Within DFT (r2SCAN), Rh5Si3 [Pbam] is found to have an atomic volume of 13.2 Å3/atom.
the SnSe/SnS vdW heterojunction was studied in HSE06 with r2SCAN's spin-orbit shift, where its computed Eg(SnS) equals 2.13 eV and its computed Eg(SnSe) equals 1.51 eV.